{"compound": "magnesium ruthenium silicide MgRu6Si5", "space_group": "Immm", "method": "r2SCAN", "principal EFG component Vzz at the Mg site [×10²¹ V/m²]": 0.24, "(Vxx − Vyy)/Vzz at the Mg site": 0.72, "Mg quadrupolar coupling magnitude [MHz]": 1.16, "highest Mg NQR frequency [MHz]": 0.320}
{"compound": "Ba-Pd-Al compound BaPd2Al", "space_group": "P63/mmc", "method": "r2SCAN", "principal EFG component Vzz at the Ba site [×10²¹ V/m²]": -16.8, "(Vxx − Vyy)/Vzz at the Ba site": 0.00, "Ba quadrupolar coupling magnitude [MHz]": 95.9, "highest Ba NQR frequency [MHz]": 47.9, "principal EFG component Vzz at the Pd site [×10²¹ V/m²]": 7.61, "(Vxx − Vyy)/Vzz at the Pd site": 0.00}